DFT results

| formula | space group | theory | states at the Fermi level [per eV per atom] |
|---|---|---|---|
| V2PtGe | #123 | r2SCAN meta-GGA | 0.48 |
| ScNi4Ge2 | #136 | r2SCAN meta-GGA | 0.89 |
| CuIn4 | #123 | r2SCAN meta-GGA | 0.38 |
| TaNbVMo | #44 | r2SCAN meta-GGA | 0.96 |
| MgCoSn4 | #123 | r2SCAN meta-GGA | 0.50 |
| YCo2GeC | #63 | r2SCAN meta-GGA | 0.32 |
| La3Ag2Zn7 | #166 | r2SCAN meta-GGA | 0.56 |
| PdAu3Al2 | C2/m | r2SCAN meta-GGA | 0.27 |
| Ca5Pd2Bi | #140 | r2SCAN meta-GGA | 0.52 |
| Sc5MgRu6 | #71 | r2SCAN meta-GGA | 0.97 |
| V2Pd8Sb | C2/m | r2SCAN meta-GGA | 0.64 |
| Sc2NbRu3 | Cmmm | r2SCAN meta-GGA | 0.28 |
| YPd4P2 | #62 | r2SCAN meta-GGA | 0.32 |
| La2Rh4Ge3As | #115 | r2SCAN meta-GGA | 0.47 |
| ordered Ti3Ga0.5Al0.5 | #187 | r2SCAN meta-GGA | 0.38 |
| Ca2MnPd3As4 | #115 | r2SCAN meta-GGA | 0.39 |
| La6Sn2CO | #225 | r2SCAN meta-GGA | 0.56 |
| MnRh5S | #123 | r2SCAN meta-GGA | 0.77 |
| Mo6O11 | P-1 | r²SCAN+U | 0.069 |
| CoIrGaAl | #216 | r2SCAN meta-GGA | 0.23 |
| Mg5Rh4In | #123 | r2SCAN meta-GGA | 0.41 |
| La4SiSbN | #63 | r²SCAN+rVV10 | 0.55 |
| Nb4GeC3 | #194 | r2SCAN meta-GGA | 0.40 |
| CoNi | #164 | r2SCAN meta-GGA | 0.72 |